Formula; Symmetry; Theory; Energy of the dominant peak in the electron energy-loss spectrum from time-dependent DFT [eV]
Zn₃SeS₂; Cc, monoclinic; time-dependent r2SCAN; 17.2